Simulation summary

Formula	Space group	System	Functional	Remark	Result
KRa4F10	I4/m	-	DFT-r2SCAN	-	Curie temperature 38 K; T_MF 59 K; Curie–Weiss temperature 59 K; bandwidth of spin-wave excitations 486 meV
C₆H₁₈B₁₀O₂	P1̄	-	r²SCAN+rVV10	-	energy above the ground-state hull 174 meV/atom; crystal binding energy relative to isolated atoms 4.63 eV atom⁻¹; density ρ 1.26 g/cc
NbSnS₂Se₂	P3̄m1	neutral selenium vacancy (V(Se)), 24 atoms/cell	DFT (LDA)	-	N(E) within ~0.4 eV of E_F 0.271 states/eV per atom
YThPt₆	P4/mmm	-	DFT-r2SCAN	-	spectral reflectance R(λ) at 450 nm 61 %; spectral reflectance R(λ) at 550 nm 62 %; spectral reflectance R(λ) at 633 nm 55 %; spectral reflectance R(λ) at 650 nm 54 %
KAg₃Au₂	Cmmm	-	DFT-r2SCAN	-	volume per atom 21.5 Å³/atom
SrSiO3	P-1	Al on Si's site, site 2i at 0.04 0.02 0.7	r²SCAN with HSE06 band edges	-	trap level E_t − E_v (+1/0) 0.20 eV; trap depth E_c − E_t (+1/0) 6.00 eV; trap level E_t − E_v (0/−1) 1.29 eV; trap depth E_c − E_t (0/−1) 4.90 eV
AgMg₂InS₄	I4̄2m	strontium at the silver position (Sr(Ag))	r²SCAN with HSE06 band edges	further charges may be stable	unpaired electron count at charge +1 0.00; unpaired electron count at charge 0 1
La₂Au₃Al₄Ge	P4̄m2	neutral lanthanum self-interstitial (Laᵢ), supercell size: 30 atoms, reference: pure elements	DFT-PBEsol	-	formation enthalpy 3.39 eV
ScZr₂Rh₄Zn	R3̄m	(112̄0) surface, t_film = 11.2 Å	vdW-DF-cx	-	work function 3.76 eV
FeSi₄As₄	P1	-	DFT-r2SCAN	signs depend on the cell's orientation	electrooptic constant r53 -0.43 pm/V; electrooptic constant r12 0.33 pm/V; electrooptic constant r32 0.27 pm/V; electrooptic constant r62 -0.24 pm/V; electrooptic constant r11 0.21 pm/V; electrooptic constant r31 -0.20 pm/V
Ba3Sc4O9	R-3m	-	DFT-r2SCAN	-	hole conductivity effective mass (directional harmonic mean) 1.254 m_0
SrCaCuF₆	P3̄1c	-	DFT-r2SCAN	-	energy above the ground-state hull 105 meV/atom; crystal binding energy relative to isolated atoms 4.80 eV atom⁻¹; density ρ 3.64 g/cc